First-principles data

- hexagonal Fe$_3$Mn [P$\bar{6}$m2, no. 187]: r2SCAN electrons per atom (filled shells, Mn 3d) 5.7, band centre from the Fermi level (filled shells, Mn 3d) -2.44 eV, electrons per atom (filled shells, Fe 3d) 6.7, band centre from the Fermi level (filled shells, Fe 3d) -2.78 eV
- triclinic Li$_2$Cs$_2$GeO$_4$ [P$\bar{1}$, no. 2]: r2SCAN electrons per atom (filled shells, O 2p) 5.2, band centre from the valence band top (filled shells, O 2p) -1.37 eV
- rhombohedral Al$_2$ZnCuSc$_4$ [R$\bar{3}$m, no. 166]: r2SCAN electrons per atom (filled shells, Sc 3d) 2.0, band centre from the Fermi level (filled shells, Sc 3d) -1.72 eV, electrons per atom (filled shells, Cu 3d) 9.7, band centre from the Fermi level (filled shells, Cu 3d) -3.13 eV, electrons per atom (filled shells, Zn 3d) 9.9, band centre from the Fermi level (filled shells, Zn 3d) -7.33 eV
- tetragonal Ga$_3$CuLa [I$\bar{4}$m2, no. 119]: r2SCAN electrons per atom (filled shells, La 5d) 2.2, band centre from the Fermi level (filled shells, La 5d) -2.36 eV, electrons per atom (filled shells, La 4f) 0.2, band centre from the Fermi level (filled shells, La 4f) -1.72 eV, electrons per atom (filled shells, Cu 3d) 9.7, band centre from the Fermi level (filled shells, Cu 3d) -3.14 eV
- monoclinic Sc$_6$CAs$_2$ [P2$_1$/c, no. 14]: r2SCAN electrons per atom (filled shells, As 4p) 4.1, band centre from the Fermi level (filled shells, As 4p) -3.74 eV
- Mn2O3(OH) [Pmc21]: r2SCAN+U electrons per atom (filled shells, Mn 3d) 4.8, band centre from the valence band top (filled shells, Mn 3d) -3.89 eV, electrons per atom (filled shells, O 2p) 5.0, band centre from the valence band top (filled shells, O 2p) -3.56 eV, electrons per atom (filled shells, H 1s) 0.3, band centre from the valence band top (filled shells, H 1s) -7.26 eV
- rhombohedral CaTl$_3$Li$_3$I$_8$ [R$\bar{3}$m, no. 166]: r2SCAN+rVV10 electrons per atom (filled shells, Tl 6s) 2.0, band centre from the valence band top (filled shells, Tl 6s) -4.31 eV, electrons per atom (filled shells, Tl 6p) 1.0, electrons per atom (filled shells, I 5p) 5.5, band centre from the valence band top (filled shells, I 5p) -1.86 eV
- monoclinic Bi$_2$PdRhBa [P2$_1$/m, no. 11]: r2SCAN+rVV10 electrons per atom (filled shells, Ba 5p) 6.0, band centre from the Fermi level (filled shells, Ba 5p) -13.55 eV, electrons per atom (filled shells, Rh 4d) 8.6, band centre from the Fermi level (filled shells, Rh 4d) -2.13 eV, electrons per atom (filled shells, Pd 4d) 9.4, band centre from the Fermi level (filled shells, Pd 4d) -2.84 eV
- rhombohedral ScF$_3$ [R$\bar{3}$c, no. 167]: r2SCAN electrons per atom (filled shells, Sc 3d) 1.0, band centre from the valence band top (filled shells, Sc 3d) -1.97 eV, electrons per atom (filled shells, F 2p) 5.6, band centre from the valence band top (filled shells, F 2p) -1.22 eV
- C11H12ClN [P21]: r2SCAN+rVV10 electrons per atom (filled shells, C 2p) 2.8, band centre from the valence band top (filled shells, C 2p) -4.76 eV, electrons per atom (filled shells, H 1s) 0.6, band centre from the valence band top (filled shells, H 1s) -6.07 eV, electrons per atom (filled shells, N 2p) 3.8, band centre from the valence band top (filled shells, N 2p) -8.08 eV
- tetragonal PtGdSi [I4$_1$md, no. 109]: r2SCAN electrons per atom (filled shells, Gd 5d) 2.0, band centre from the Fermi level (filled shells, Gd 5d) -2.77 eV, electrons per atom (filled shells, Gd 4f) 7.1, band centre from the Fermi level (filled shells, Gd 4f) -5.36 eV, electrons per atom (filled shells, Pt 5d) 9.0, band centre from the Fermi level (filled shells, Pt 5d) -3.99 eV
- Tb2InGe2 [P4/mbm]: r2SCAN electrons per atom (filled shells, Tb 5d) 2.2, band centre from the Fermi level (filled shells, Tb 5d) -2.61 eV, electrons per atom (filled shells, In 5s) 1.1, band centre from the Fermi level (filled shells, In 5s) -5.77 eV, electrons per atom (filled shells, In 5p) 2.0, band centre from the Fermi level (filled shells, In 5p) -3.35 eV